Q: What does r2SCAN+rVV10 give for ordered W0.75Mo0.25Se2 (#187)?
A: The thermal pressure coefficient along the a axis at 300 K is 1.7 MPa/K, the thermal pressure coefficient along the b axis at 300 K is 1.7 MPa/K and the thermal pressure coefficient along the c axis at 300 K is 0.61 MPa/K.

Q: What does DFT (r2SCAN) give for Cu2InGaSe4 (#82)?
A: The thermal pressure coefficient along the a axis at 300 K is 1.8 MPa/K, the thermal pressure coefficient along the b axis at 300 K is 1.8 MPa/K and the thermal pressure coefficient along the c axis at 300 K is 1.8 MPa/K.

Q: What does r2SCAN+rVV10 give for tetradymite-type Sb2Te2Se (#166)?
A: The thermal pressure coefficient along the a axis at 300 K is 1.9 MPa/K, the thermal pressure coefficient along the b axis at 300 K is 1.9 MPa/K and the thermal pressure coefficient along the c axis at 300 K is 1.1 MPa/K.

Q: What does DFT (r2SCAN) give for alpha-titanium?
A: The thermal pressure coefficient along the a axis at 300 K is 2.8 MPa/K, the thermal pressure coefficient along the b axis at 300 K is 2.8 MPa/K and the thermal pressure coefficient along the c axis at 300 K is 2.1 MPa/K.

Q: What does DFT (r2SCAN) give for Zn4BeS5 (#119)?
A: The thermal pressure coefficient along the a axis at 300 K is 1.7 MPa/K, the thermal pressure coefficient along the b axis at 300 K is 1.7 MPa/K and the thermal pressure coefficient along the c axis at 300 K is 1.8 MPa/K.